Simulation summary

With PBEsol+D3(BJ), we obtain for Ca2OS in R-3m an effective mass of electrons of 0.48 m0.
Calculations on Cu2InScSe3S in P1 with DFT (LDA) yield an effective mass of electrons of 0.24 m0.
Calculations on GdLiO2 in No. 166 with DFT (r2SCAN) yield an effective mass of electrons of 0.47 m0.
Calculations on LiUN2 in I41/amd with DFT (r2SCAN) yield an effective mass of electrons of 5.90 m0.
With r2SCAN+rVV10, we obtain for Ca3Mg2Cu2Sb4 in No. 164 an effective mass of electrons of 0.36 m0.
Calculations on C7H2Br2FN in No. 14 with r2SCAN+rVV10 yield an effective mass of electrons of 4.30 m0.
Calculations on K4WO5 in I4 (+2% biaxial strain in the (110) plane) with hybrid DFT (HSE06) yield an effective mass of electrons of 0.69 m0.
Calculations on ScPS4 in No. 2 (-2.25% biaxial strain in the (001) plane) with GLLB-SC yield an effective mass of electrons of 0.97 m0.